Calculated properties

DFT (r2SCAN) gives CuAu₃Zn₂ in Cmmm, orthorhombic a L* of 88, an a* of 9, a b* of 19 and a CIELAB chroma C* of 21.

DFT (r2SCAN) gives AgAuSn4 in P2/m a L* of 91, an a* of -1, a b* of 6 and a CIELAB chroma C* of 6.

r2SCAN+rVV10 predicts that Sb₃As in Pmm2, orthorhombic has a L* of 89, an a* of -2, a b* of -1 and a CIELAB chroma C* of 2.

DFT (r2SCAN) predicts that LaCu₄Ga₆ in P6̄m2, hexagonal has a L* of 87, an a* of 1, a b* of 2 and a CIELAB chroma C* of 2.

DFT (r2SCAN) predicts that PtAg3Au4 in Immm has a L* of 85, an a* of 0.00, a b* of 9 and a CIELAB chroma C* of 9.

DFT (r2SCAN) gives GdAl2Si2 in P-3m1 a L* of 74, an a* of 1, a b* of -2 and a CIELAB chroma C* of 3.

DFT (r2SCAN) predicts that Ti₂Mo in Pnma, orthorhombic has a L* of 81, an a* of 1, a b* of 1 and a CIELAB chroma C* of 1.

DFT (r2SCAN) predicts that Hf3NiPt2Zn3 in P-62m has a L* of 80, an a* of -1, a b* of 3 and a CIELAB chroma C* of 4.